When C10H18O2 in C2 is calculated with r2SCAN+rVV10, the mean electron mass is 5.40 m_e.
We ran r2SCAN+rVV10 on Nd2Br5 in P21/m and found that its mean electron mass is 1.80 m_e.
We ran rev-vdW-DF2 on Zn2CrS4 in I-42m and found that its mean electron mass is 0.76 m_e.
When Tm6PuO12 in R-3 is calculated with r²SCAN, the mean electron mass is 32.00 m_e.